Q: What does PET-OMat-S (machine-learned potential) give for Fe3Pd (space group Immm, #71)?
A: The unit cell volume (Z = 2) is 103.2 Å³.

Q: What does r²SCAN+D4 give for Sb8Te9 (space group R-3m, #166)?
A: The unit cell volume (hexagonal axes) is 1672 Å³, the number of formula units Z is 3 and the volume per atom is 32.79 Å³.

Task: estimate the PBEsol result for AlAs4Ga2In (space group R3m, #160).
Answer: unit cell volume (hexagonal axes) 577.4 Å³ and number of atoms in the cell 24

Q: What does r²SCAN+D3(BJ) give for Sn3TeSe5 (space group R3)?
A: The unit cell volume (hexagonal axes) is 740.4 Å³ and the number of formula units Z is 3.

Q: What does r²SCAN give for Ba3CuO9Ta2 (space group C2/m, #12)?
A: The unit cell volume is 411.6 Å³ and the number of formula units Z is 2.

Q: What does PBE give for CuLuS2 (space group P21/c, #14)?
A: The unit cell volume is 289.1 Å³, the number of formula units Z is 4 and the volume per atom is 18.07 Å³.

Q: What does r²SCAN give for copper(II) tantalate (space group P21/c, #14)?
A: The unit cell volume is 205.6 Å³ and the number of formula units Z is 2.

Task: estimate the PBE result for Ga3O6Y (space group R3, #146).
Answer: unit cell volume (hexagonal axes, 30 atoms) 332.3 Å³